Calculated properties

[r2SCAN + spin-orbit coupling] Ba3Al4O9 (P-1), mobile electrons: Seebeck coefficient at 600 K and a carrier concentration of 1e+18 cm⁻³ = -484 uV/K, Seebeck coefficient at 600 K and a carrier concentration of 1e+19 cm⁻³ = -288 uV/K, Seebeck coefficient at 600 K and a carrier concentration of 1e+20 cm⁻³ = -117 uV/K
[r2SCAN meta-GGA] Ni6SiB (Pmc21): crystallographic density D_x = 8.09 g/cm^3, energy above the convex hull of competing phases = 79 meV atom⁻¹, cohesive energy = 5.11 eV atom⁻¹, total density of states (TDOS) at E_F = 0.64 per eV per atom
[r2SCAN meta-GGA] TbZn (Pm-3m), (110) surface, outermost layer TbZn, subsurface TbZn: work function φ = 3.52 eV
[r2SCAN meta-GGA] Se in place of Si at the interface of TiSi(001) on Si(111), 1.95×10¹⁴ per cm² (remark: the contact is strongly strained; a lone dopant may differ; an idealized interface; this method failed its lab check): energy on the substitutional site in the interior of Si relative to the main interface site = 1.91 eV, ΔE (substituting for Si in Si atomic layer 3, relative to the main interface site) = 1.46 eV, relative energy when substituting for Si in the first Si atomic layer (main interface site = 0) = 0.47 eV, impurity energy on the Si sublattice in the first atomic plane of TiSi, referenced to the principal interfacial site = 0.00 eV, substitutional impurity energy on the silicon site in the second atomic plane of TiSi, referenced to the principal interface site = 0.89 eV, relative energy (Si site in bulk-like TiSi vs. main interface site) = 1.16 eV
[r2SCAN meta-GGA] Ta3Mo2Ir (Cmmm): mean Bader charge on tantalum atoms = 0.93 e, mean Bader charge on molybdenum atoms = -0.50 e, mean Bader charge on iridium atoms = -1.79 e
[MS-PBEl] ZrTiPd2 (P4/mmm), -1% biaxial strain in the (001) plane: density of states N(E) averaged over approximately E_F ± 0.2 eV = 0.820 states/eV per atom, average Fermi velocity = 4.101 10⁵ m/s, elastic strain energy = 2.257 meV atom⁻¹, mean in-plane stress σ_∥ (positive = tensile) = -2.138 GPa
[r2SCAN meta-GGA] Rb2TeF7 (C2/c): electron effective mass along the b axis = 7.0 m₀, conduction-band effective mass 17° off the bc-plane normal = 28 m₀, electron effective mass m_e* at 17° from c = 33 m₀
[r2SCAN meta-GGA] Mn2Zr2CGe2 (I4/mmm) (remark: doubtful; without LO-TO splitting): highest Γ-point phonon frequency = 675 cm⁻¹